formula	space group	method	remark	E_onset (direct absorption, α = 1/μm) [eV]	calculated energy difference ΔE (absorption onset minus band gap) [eV]	E_onset (direct absorption, α = 10/μm) [eV]	direct optical absorption coefficient α at λ = 589 nm [per μm]	maximum theoretical PV efficiency for a 0.5-micrometer-thick absorber (direct absorption only) [%]
SrCaBiSbO6	P222	r2SCAN shifted to the HSE06 gap	-	3.87	0.67	4.11	0.00	0.1
C₁₁H₁₄ClNO	P-1, triclinic	r2SCAN+rVV10 shifted to the HSE06 gap	-	4.72	0.17	4.74	0.00	0.0
GdTbCu₂O₄	P-3m1, trigonal	r2SCAN shifted to the HSE06 gap	4f levels left out	4.02	0.10	4.07	0.00	0.0
Cs2TiCl2F4	C2/m	r2SCAN+rVV10 shifted to the HSE06 gap	-	4.91	0.06	4.98	0.00	0.0